First-principles data

crystal & space group & theory & result \\
\hline
AgSn3 intermetallic & P4/mmm & PET-OMat-S (machine-learned potential) & unit cell volume (4 atoms) 100.5 Å³; volume per atom 25.13 Å³ \\
ZnMgGa2Ge2 & P3m1 & PET-OMat-S (machine-learned potential) & unit cell volume 117.9 Å³; number of formula units Z 1 \\
Ba2ZrSnO6 (barium zirconium tin oxide) & P4/mmm & rigid-ion Morse (force field) & unit cell volume (10 atoms) 144.3 Å³ \\
zinc metastannate & R32 & DFT-PBEsol & unit cell volume (hexagonal axes, 30 atoms) 341.7 Å³ \\
Bi2S2Se & R-3m & r2SCAN+D4 & unit cell volume (hexagonal axes) 409.5 Å³; number of atoms in the cell 15 \\
Nb5W2 intermetallic & R-3m & DFT-PBEsol & unit cell volume (hexagonal axes) 354.6 Å³; number of atoms in the cell 21; volume per atom 16.89 Å³ \\
Be3SeS2 & Cc & DFT-HSE06 & unit cell volume (Z = 4) 363.8 Å³ \\
rock-salt vanadium monoxide & - & r2SCAN+rVV10 & unit cell volume 72.22 Å³; number of atoms in the cell 8; volume per atom 9.027 Å³ \\